Computed values

Q: What does DFT (r2SCAN) give for RhV₄ (space group Cmcm) (without spin polarization)?
A: The formation energy is -0.27 eV per atom.

Q: What does PET-OMAD-S (machine-learned potential) give for BaHf₂O₆Sr (space group R3)?
A: The volume is 15.1 Å³ per atom.

Task: estimate the DFT (r2SCAN) result for Hf₃SnV₈ (space group P3m1).
Answer: volume 16.4 Å³ per atom

Q: What does r2SCAN with HSE06 band edges give for O on Sb's site in CaCuSb (space group P63/mmc)?
A: The transition level above valence band (0/-1) is 0.01 eV, the transition level below conduction band (0/-1) is 0.29 eV, the transition level above valence band (-1/-2) is 0.02 eV, the transition level below conduction band (-1/-2) is 0.27 eV, the transition level above valence band (-2/-3) is 0.05 eV and the transition level below conduction band (-2/-3) is 0.24 eV.

Q: What does r2SCAN + SOC give for n-type conduction in F₃Ge₃O₄P (space group P1)?
A: The highest power factor over relaxation time (300 K) is 14 ×10¹⁰ W/(m K² s), the highest power factor over relaxation time (600 K) is 26 ×10¹⁰ W/(m K² s) and the highest power factor over relaxation time (900 K) is 30 ×10¹⁰ W/(m K² s).

Task: estimate the DFT (r2SCAN) result for O₃Ru (space group P6₃22).
Answer: states at the Fermi level 0.33 per eV per atom

Task: estimate the DFT (r2SCAN) result for Zr2Ni2P3 (space group C2/m).
Answer: mean Bader charge (Zr) 1.71 e, mean Bader charge (Ni) 0.00 e and mean Bader charge (P) -1.14 e

Q: What does DFT (r2SCAN) give for Ga₃GeIr₂Sc₂ (space group Cm)?
A: The elastic constant (C44) is 84.0 GPa, the elastic constant (C55) is 67.0 GPa, the elastic constant (C66) is 34.3 GPa, the elastic constant (C15) is 1.0 GPa, the elastic constant (C25) is 3.8 GPa and the elastic constant (C35) is 1.4 GPa.

Q: What does r2SCAN with HSE06 band edges give for a V_Mg center in Ag₂MgS₄Si (space group I4̄) (remark: further charges may be stable)?
A: The transition level below conduction band (+2/0) is 2.63 eV.

Task: estimate the r2SCAN+rVV10 result for BN(100) [F4̄3m] with a LaCuOSe(101) [P4/nmm] overlayer.
Answer: work of separation 1.52 J/m², shortest distance across 1.39 Å and interface dipole -2.61 eV

Task: estimate the r2SCAN+U result for CoMnO₁₂V₄ (space group P1).
Answer: bulk over shear modulus 1.94, longitudinal sound speed 5.37 km/s, transverse sound speed 2.97 km/s, mean sound speed 3.31 km/s, Debye temperature 412 K and minimum lattice thermal conductivity 1.1 W/(m K)

Q: What does DFT (r2SCAN) give for Fe₃IrSc₂ (space group P6₃/mmc)?
A: The bulk modulus is 128 GPa.

Q: What does DFT (r2SCAN) give for Na4Sn3S8 (space group C2/c)?
A: The bulk over shear modulus is 2.40, the longitudinal sound speed is 3.90 km/s, the transverse sound speed is 2.02 km/s, the mean sound speed is 2.26 km/s, the Debye temperature is 232 K and the minimum lattice thermal conductivity is 0.52 W/(m K).

Q: What does DFT (r2SCAN) give for Ba₂Mg₃Pd₂ (space group C2/m)?
A: The mean Bader charge (Ba) is 1.03 e, the mean Bader charge (Mg) is 1.02 e and the mean Bader charge (Pd) is -2.56 e.

Task: estimate the r2SCAN+rVV10 result for Cd4MgBeS2Se4 (space group Cm).
Answer: electron effective mass 0.15 electron masses

Q: What does r2SCAN+U give for CdNpO₆V (space group C2/c)?
A: The volume is 14.3 Å³ per atom.